Calculations on Zr3Au4Sn4 (space group I-42m) with DFT (r2SCAN) yield a shear modulus μ of 41.9 GPa, a modulus of elasticity of 111 GPa, a Poisson's ratio of 0.32, a calculated density of 9.54 g/cm³, a bulk modulus under hydrostatic loading of 102 GPa and an A^U of 0.38. Calculations on orthorhombic BaMgIn (space group Pnma) with DFT (r2SCAN) yield an electric field gradient V_zz at Ba of 7.32 ×10²¹ V/m², a quadrupole asymmetry parameter for barium of 0.31, an unsigned quadrupole coupling constant (QCC) of Ba of 41.8 MHz, a highest-frequency Ba NQR line of 21.2 MHz, an electric field gradient V_zz at Mg of 0.23 ×10²¹ V/m² and a quadrupole asymmetry parameter for magnesium of 0.09. With hybrid DFT (HSE06), we obtain for trigonal Ac2O3 (space group P-3m1) (under 16 GPa pressure) a softest optical mode frequency at q = 0 (negative if unstable) of 96.10 cm-1. Calculations on triclinic Mn7V(PO4)12 (space group P1) with r²SCAN+U yield a magnetization M of 0.1 μ_B/atom. Calculations on monoclinic Cd2ZnS2Te (010) (space group Cm) (thickness t = 8.3 Å) with PET-OMat-S (machine-learned potential) yield a surface energy of 0.2 J/m2. Calculations on La2IrO6 (space group P21/c) with DFT (r2SCAN) yield a shear modulus μ of 38.0 GPa, a modulus of elasticity of 98.6 GPa, a Poisson's ratio of 0.30, a calculated density of 7.12 g/cm³, a bulk modulus under hydrostatic loading of 76.3 GPa and an A^U of 0.67. With optB88-vdW, we obtain for tetragonal CsBaBr3 (space group I4/mcm) a volume of 45 Å³/atom. Calculations on hexagonal TaFe3B2 (space group P6/mmm) with DFT (r2SCAN) yield an electric field gradient V_zz at B of -1.16 ×10²¹ V/m², a quadrupole asymmetry parameter for boron of 0.00, an unsigned quadrupole coupling constant (QCC) of B of 1.14 MHz and a highest-frequency B NQR line of 0.571 MHz.